Computed values

Ga2Al3N5 in Imm2; r2SCAN; unit cell volume (20 atoms) 216.1 Å³; volume per atom 10.81 Å³